Calculated properties

formula & space group & system & functional & remark & result \\
\hline
Mg$_{2}$YLa$_{2}$ & Cmmm & - & r2SCAN & - & Mg-site V$_{zz}$ 0.22 ×10²¹ V/m²; η of the EFG at Mg 0.12; unsigned quadrupole coupling constant (QCC) of Mg 1.06 MHz; highest NQR transition frequency for Mg 0.317 MHz \\
B-Nb$_{2}$O$_{5}$ & C2/c & substitutional germanium impurity at the niobium site & r2SCAN with HSE06 band edges & - & number of singly occupied orbitals in the +1 charge state 0.00; number of singly occupied orbitals in the 0 charge state 1; number of singly occupied orbitals in the -1 charge state 0.00 \\
In$_{2}$SrN$_{2}$ & P6$_{3}$/mmc & - & r2SCAN+SOC & The undoped crystal's own electrons and holes change the coefficient by 10 μV/K or more up to 10¹⁹ per cm³ at 900 K, and the second set's often at heavier doping and lower temperature too. Those values hang on the gap, and on giving electrons and holes the same relaxation time. r2SCAN usually makes a gap too narrow. HSE06 gives these bands a gap of 1.12 eV & Seebeck coefficient S$_{a}$ of the undoped material at 600 K -482 uV/K; Seebeck coefficient S$_{a}$ of the undoped material at 900 K -334 uV/K; Seebeck coefficient along c at zero doping and T = 600 K -111 uV/K \\
BaMo$_{2}$O$_{11}$Se$_{2}$ & Cmc2$_{1}$ & at 300 K & r2SCAN & - & isochoric volumetric heat capacity 2.00 MJ/(m³ K) \\
MnYO$_{3}$ & P2$_{1}$/c & - & r2SCAN+U & - & conduction-band effective mass 2.20 m_e \\
CuZr$_{3}$C & Cmcm & - & r2SCAN & - & optical dielectric constant (real part, 633 nm) -5.2; ε″(633 nm) 14 \\
TiPO$_{4}$F & C2/c & holes in the valence band & r2SCAN+SOC & - & Seebeck coefficient (1e+18 cm⁻³ doping, 300 K) 750 uV/K; Seebeck coefficient (1e+19 cm⁻³ doping, 300 K) 552 uV/K; Seebeck coefficient (1e+20 cm⁻³ doping, 300 K) 355 uV/K; Seebeck coefficient (1e+21 cm⁻³ doping, 300 K) 171 uV/K \\
CoGa(110)/trigonal GeO$_{2}$(10-11) interface & - & - & r2SCAN+rVV10 & - & shortest interatomic distance across the interface 1.98 Å \\
La$_{2}$Se$_{3}$O$_{9}$ & Pnma & substitutional hafnium impurity at the lanthanum site & r2SCAN with HSE06 band edges & - & ZPL for capture of a valence-band hole (initial charge state -1) 2.62 eV; relaxation energy for hole capture in charge state -1 0.99 eV; avg. phonon energy (h⁺ capture at q = -1) 54 meV; classical activation barrier to radiationless hole capture at a centre of charge -1 0.67 eV; PL band maximum ħω_max for radiative capture of a VBM hole in charge state -1 1.63 eV; full width at half maximum of the emission band at room temperature for hole capture at charge -1 0.62 eV \\
SnZn$_{4}$Pt$_{15}$ & P4/mmm & - & r2SCAN & - & unscreened intraband plasma energy 4.26 eV; lowest principal unscreened plasma frequency 3.05 eV; energy of the lowest plasmon mode 23.94 eV; −Re(ε)/Im(ε) at a wavelength of 633 nm 0.16; absorptance averaged over the solar spectrum in the opaque limit 34 %; VLT (10 nm film) 14 % \\
ordered Mg$_{0.4}$Zn$_{0.6}$Te & I-4m2 & - & HSE06 & - & calculated E$_{g}$^dir 2.458 eV \\
I4/mmm Ca4Bi2O(001) on F-43m AlAs(110) & - & - & r2SCAN+rVV10 with HSE06 band edges & - & barrier height for holes going from the film to the substrate 1.44 eV; barrier height for electrons going from the substrate to the film 0.38 eV \\
MoVNbO$_{6}$ & C2/c & - & r2SCAN+U & - & distance to the convex hull 69 meV atom⁻¹; ρ 5.60 g/cc \\
Sn$_{2}$AgBaS$_{6}$ & C2/c & - & r2SCAN+rVV10 & - & ρλ along the worst axis 136 ×10⁻¹⁶ Ω m² \\
Zn$_{2}$Pt$_{2}$Rh$_{2}$VNb & C222 & - & SevenNet-0 (machine-learned potential) & - & Voigt–Reuss–Hill shear modulus 34.12 GPa; Hill Young's modulus E$_{H}$ 96.34 GPa; maximum zone-centre vibrational frequency of the computational cell 199.1 cm-1; mixing enthalpy with respect to I-4m2 NbRhPtZn and I-4m2 VRhPtZn -10.86 meV atom⁻¹; Hill-averaged Poisson ratio 0.412; v$_{L}$ (polycrystal) 4.321 km s⁻¹ \\
HfSn2S5Se & P3m1 & - & rVV10 & - & lowest ω$_{opt}$(Γ) (< 0 if imaginary) 20.38 cm-1 \\